NiCu3 (space group R-3m, #166) by LDA -> unit cell volume (hexagonal axes, Z = 3) 127.0 Å³
Al8C3Si3 (space group C2/m, #12) by PBEsol -> unit cell volume (Z = 2) 432.5 Å³